[DFT-r2SCAN] Ir3PtGe4 (Pm): elastic constant (C44) = 77.9 GPa, elastic constant (C55) = 79.0 GPa, elastic constant (C66) = 82.4 GPa, elastic constant (C15) = 1.6 GPa, elastic constant (C25) = 0.4 GPa, elastic constant (C35) = 3.6 GPa